Crystal; Space group; Method; Result
CHP; I4mm; r2SCAN+D4; unit cell volume (6 atoms) 117.4 Å³
ScCo₈Ru₈InAl₁₄; P4̄m2; r²SCAN; volume of the conventional unit cell (32 atoms) 410.9 Å³
Li4Al3F13; P-43m; GGA-PBE; unit cell volume (20 atoms) 542.6 Å³
CdInPS; R3m; DFT-LDA; "conventional cell volume (hexagonal axes) 291.4 Å³; number of atoms in the cell 12"
WMo2ReSe8; Pmm2; rev-vdW-DF2; "cell volume V (Z = 1) 245.1 Å³; volume per atom 20.43 Å³"
Sc2Rh5ZnB2; P4/mmm; r²SCAN; unit cell volume (Z = 1) 137.8 Å³
Ni₂B; C2/m; r²SCAN; "volume of the conventional unit cell 104.8 Å³; number of formula units Z 4"
KLi2P; Fm-3m; GGA-PBEsol; "unit cell volume 286.3 Å³; number of atoms in the cell 16"
Nb2Cu2B; Cmcm; r²SCAN; volume of the unit cell (20 atoms) 261.4 Å³
Ni₄TiSiO₈; F4̄3m; r2SCAN+rVV10; "unit cell volume 544.2 Å³; number of formula units Z 4"
9R perovskite BaSiO₃; -; SevenNet-l3i5+D3(BJ) (machine-learned potential); "cell volume V (hexagonal axes, 45 atoms) 537.8 Å³; volume per atom 11.95 Å³"
Zr₂Rh₄AlAs; R3̄m; r²SCAN; "cell volume (hexagonal axes) 380.2 Å³; number of formula units Z 3"
Ti₃VCN; Imm2; HSE; "unit cell volume 146.3 Å³; number of atoms in the cell 12; volume per atom 12.19 Å³"
CuInTeS; Cc; DFT-LDA; "unit cell volume 382.5 Å³; number of atoms in the cell 16; volume per atom 23.90 Å³"
EuRh₃Ge₇; R3̄c; PBE+U; "cell volume V (hexagonal axes) 1161 Å³; number of atoms in the cell 66; volume per atom 17.59 Å³"
GdIn₃; Pm3̄m; vdW-DF3-opt2; "unit cell volume 98.92 Å³; number of formula units Z 1"
CsUZrTe₅; Pmma; SevenNet-l3i5 (machine-learned potential); "unit cell volume 584.5 Å³; number of formula units Z 2"
ordered Cd₀.₆Hg₀.₄S; R3m; r²SCAN; "volume of the conventional unit cell (hexagonal axes) 769.3 Å³; number of atoms in the cell 30; volume per atom 25.64 Å³"
Sc₂CF₂; P3̄m1; rVV10; unit cell volume (5 atoms) 63.12 Å³
SrMgIn₂; Fm3̄m; HSE; "unit cell volume 443.1 Å³; number of formula units Z 4"
Ba₇Sr₅Mo₄N₁₆; P2₁; r²SCAN; unit cell volume (64 atoms) 1277 Å³
Sc2TaNbO8; C2; GGA-PBE; "cell volume 271.3 Å³; number of atoms in the cell 24"
LaRuAl₄Ge₂; P4/mmm; r²SCAN; "conventional cell volume (Z = 1) 150.6 Å³; volume per atom 18.82 Å³"
K₄CaSi₃O₉; Ama2; r²SCAN; "unit cell volume 997.6 Å³; number of formula units Z 4"